formula, symmetry, method, valence-band separation E_v1 − E_v2 [eV]
KPb2InBr6, R3, r2SCAN+rVV10, 0.44